Q: What does r2SCAN give for Al₄RhMn₃ in P4/mmm, no. 123?
A: The unit cell volume is 109.9 Å³ and the number of formula units Z is 1.

Task: estimate the vdW-DF-cx result for V₄Ba₂Te₃O₁₈ in C2/c, no. 15.
Answer: unit cell volume (Z = 4) 1597 Å³ and volume per atom 14.79 Å³

Task: estimate the AM05 result for marcasite-type ruthenium diphosphide in Pnnm, no. 58.
Answer: unit cell volume 85.08 Å³ and number of formula units Z 2

Q: What does r2SCAN+D4 give for GaCuBr₄ in C2, no. 5?
A: The unit cell volume (Z = 2) is 341.5 Å³.

Q: What does SCAN give for Pt₂ZrLi in Fm-3m, no. 225?
A: The unit-cell volume (16 atoms) is 253.8 Å³.

Q: What does vdW-DF3-opt2 give for corundum-type dititanium trioxide in R-3c, no. 167?
A: The cell volume V (hexagonal axes) is 309.3 Å³, the number of atoms in the cell is 30 and the volume per atom is 10.31 Å³.

Task: estimate the r2SCAN+D3(BJ) result for GeHg₂SnO₅ in P3m1, no. 156.
Answer: unit cell volume 130.6 Å³ and number of formula units Z 1

Q: What does r2SCAN+rVV10 give for Hf₃InS₆ in C2/m, no. 12?
A: The cell volume V is 498.2 Å³, the number of formula units Z is 2 and the volume per atom is 24.91 Å³.